Simulation summary

At the r2SCAN level, BaFeN₃ (Cmcm, #63) (remark: elastically unstable) shows an elastic constant (C11) of 195 GPa, an elastic constant (C12) of 62.0 GPa, an elastic constant (C13) of 27.3 GPa, an elastic constant (C22) of 127 GPa, an elastic constant (C23) of 36.9 GPa and an elastic constant (C33) of 153 GPa.

According to r²SCAN+rVV10, S (elemental sulfur) (Cc, #9) (remark: elastically unstable) has an elastic constant (C11) of 10.4 GPa, an elastic constant (C12) of 6.9 GPa, an elastic constant (C13) of 7.9 GPa, an elastic constant (C22) of 7.0 GPa, an elastic constant (C23) of 3.7 GPa and an elastic constant (C33) of 27.2 GPa.

At the r2SCAN level, Rh₂ZnB (Cmcm, #63) shows an elastic constant (C44) of 106 GPa, an elastic constant (C55) of 78.3 GPa and an elastic constant (C66) of 100 GPa.

At the r²SCAN+U level, monoclinic manganese metagermanate shows an elastic constant (C11) of 192 GPa, an elastic constant (C12) of 85.3 GPa, an elastic constant (C13) of 80.6 GPa, an elastic constant (C22) of 157 GPa, an elastic constant (C23) of 93.8 GPa and an elastic constant (C33) of 227 GPa.

According to r²SCAN+rVV10, (H3O)HSO4 (P21/c) has an elastic constant (C11) of 30.5 GPa, an elastic constant (C12) of 8.5 GPa, an elastic constant (C13) of 15.0 GPa, an elastic constant (C22) of 54.1 GPa, an elastic constant (C23) of 27.8 GPa and an elastic constant (C33) of 40.2 GPa.

According to r2SCAN, AgMnOTe (P4/nmm, #129) has an elastic constant (C11) of 156 GPa, an elastic constant (C12) of 95.2 GPa, an elastic constant (C13) of 35.0 GPa, an elastic constant (C33) of 63.6 GPa, an elastic constant (C44) of 8.7 GPa and an elastic constant (C66) of 64.9 GPa.

According to r2SCAN, BeSeO₃·H₂O (P2₁2₁2₁, #19) has an elastic constant (C44) of 37.5 GPa, an elastic constant (C55) of 40.3 GPa and an elastic constant (C66) of 22.6 GPa.

According to r2SCAN, WNiRu₂ (P4/mmm, #123) has an elastic constant (C11) of 482 GPa, an elastic constant (C12) of 186 GPa, an elastic constant (C13) of 258 GPa, an elastic constant (C33) of 445 GPa, an elastic constant (C44) of 215 GPa and an elastic constant (C66) of 201 GPa.

At the r2SCAN level, Rh₃IrB₃ (R3̄, #148) shows an elastic constant (C15) of 13.6 GPa.

At the r²SCAN+rVV10 level, HfBi (Pmmn) shows an elastic constant (C11) of 117 GPa, an elastic constant (C12) of 53.2 GPa, an elastic constant (C13) of 29.5 GPa, an elastic constant (C22) of 132 GPa, an elastic constant (C23) of 18.6 GPa and an elastic constant (C33) of 42.9 GPa.

At the r2SCAN level, ScPdAl (Pnma, #62) shows an elastic constant (C44) of 63.9 GPa, an elastic constant (C55) of 9.0 GPa and an elastic constant (C66) of 37.4 GPa.

At the r2SCAN level, SrMgZn₂Ga₂ (P3̄m1, #164) shows an elastic constant (C11) of 134 GPa, an elastic constant (C12) of 33.7 GPa, an elastic constant (C13) of 23.0 GPa, an elastic constant (C33) of 84.9 GPa, an elastic constant (C44) of 24.2 GPa and an elastic constant (C14) of 4.4 GPa.

According to r²SCAN+rVV10, BaSr₂CaSe₄ (P2/m, #10) has an elastic constant (C11) of 82.5 GPa, an elastic constant (C12) of 24.0 GPa, an elastic constant (C13) of 31.9 GPa, an elastic constant (C22) of 82.3 GPa, an elastic constant (C23) of 32.0 GPa and an elastic constant (C33) of 76.0 GPa.

According to r2SCAN, Y₃MgAgAu₂Ga₂ (Amm2, #38) has an elastic constant (C11) of 98.9 GPa, an elastic constant (C12) of 88.4 GPa, an elastic constant (C13) of 71.2 GPa, an elastic constant (C22) of 118 GPa, an elastic constant (C23) of 55.0 GPa and an elastic constant (C33) of 129 GPa.

At the r2SCAN level, Ba₈Pt₃Au₂ (C2/m, #12) shows an elastic constant (C44) of 8.4 GPa, an elastic constant (C55) of 8.6 GPa, an elastic constant (C66) of 4.2 GPa, an elastic constant (C15) of 3.7 GPa, an elastic constant (C25) of -0.9 GPa and an elastic constant (C35) of -1.5 GPa.

At the r2SCAN level, MgTiCuIn (P4mm, #99) shows an elastic constant (C11) of 142 GPa, an elastic constant (C12) of 45.2 GPa, an elastic constant (C13) of 62.8 GPa, an elastic constant (C33) of 111 GPa, an elastic constant (C44) of 56.6 GPa and an elastic constant (C66) of 48.2 GPa.